Simulation summary

monoclinic LiLaO₂ (lithium lanthanum oxide) (C2/m) by PBEsol -> volume of the unit cell 140.0 Å³, number of atoms in the cell 8
tetragonal Ru₃AlGe₂ (ruthenium aluminum germanide) (P4/mmm) by r2SCAN -> volume of the unit cell 80.64 Å³, number of atoms in the cell 6, volume per atom 13.44 Å³
cubic ZrO₂ by PBEsol -> volume of the unit cell (Z = 4) 130.1 Å³
trigonal Hg3 S2 Te2 Zn1 (P3m1) by r2SCAN -> volume of the unit cell (8 atoms) 232.1 Å³
AuAg3 (C2/m) by PBEsol -> volume of the unit cell 133.7 Å³, number of formula units Z 2
CrPt6Ga (Fm-3m) by PBE -> volume of the unit cell (32 atoms) 484.8 Å³, volume per atom 15.15 Å³
Pb2ZrHfO6 (P4mm) by MACE-MPA-0 (machine-learned potential) -> volume of the unit cell (10 atoms) 148.7 Å³
trigonal Al1 As2 Ga2 P1 (P3m1) by r2SCAN -> volume of the unit cell (Z = 1) 131.7 Å³
rhombohedral O12 S3 Y2 (R-3c) by r2SCAN -> volume of the unit cell (hexagonal axes, 102 atoms) 1745 Å³
B20 CrGe (P2₁3) by PBEsol -> volume of the unit cell (Z = 4) 103.8 Å³
orthorhombic CoSnO₄ (cobalt tin oxide) (Pbcn) by r²SCAN+U -> volume of the unit cell (Z = 4) 247.2 Å³
YAlN2 (R-3m) by AM05 -> volume of the unit cell (hexagonal axes) 136.3 Å³, number of formula units Z 3, volume per atom 11.36 Å³
perovskite SmScO₃ by PET-OMat-S (machine-learned potential) -> volume of the unit cell (Z = 4) 259.3 Å³, volume per atom 12.97 Å³
monoclinic MgFeV₂O₇ (magnesium iron vanadium oxide) (Cc) by r²SCAN+U -> volume of the unit cell 593.6 Å³, number of atoms in the cell 44
cubic Ca₃MgSe₄ (calcium magnesium selenide) (Pm-3m) by WC -> volume of the unit cell 193.8 Å³, number of atoms in the cell 8
orthorhombic SnGe (tin germanide) (Pmna) by r2SCAN -> volume of the unit cell 229.6 Å³, number of formula units Z 4
hexagonal VMoN₂ (vanadium molybdenum nitride) (P6₃/mmc) by PBE -> volume of the unit cell 74.74 Å³, number of formula units Z 2
tetragonal RuIr₃ intermetallic (I4/mmm) by r2SCAN -> volume of the unit cell (Z = 2) 112.1 Å³
monoclinic HfZrS₆ (hafnium zirconium sulfide) (Pm) by r²SCAN+D4 -> volume of the unit cell (8 atoms) 167.0 Å³
1T-SnSSe by PBE+D3(BJ) -> volume of the unit cell (3 atoms) 72.10 Å³
cubic WSe₃ (tungsten selenide) (Pm-3m) by r2SCAN -> volume of the unit cell (4 atoms) 118.8 Å³, volume per atom 29.69 Å³
orthorhombic MgScGaO₄ (magnesium scandium gallium oxide) (Imma) by r²SCAN+U -> volume of the unit cell 312.2 Å³, number of atoms in the cell 28
orthorhombic Cd₂ZnTe₃ (cadmium zinc telluride) (Imm2) by r2SCAN -> volume of the unit cell 394.5 Å³, number of formula units Z 2
orthorhombic NaFeO₂ (sodium iron oxide) (Pmc2₁) by r²SCAN+U -> volume of the unit cell (Z = 2) 107.7 Å³